NiIrScMg (F-43m, No. 216)
functional: DFT (LDA)
unit cell volume: 232.0 Å³
number of formula units Z: 4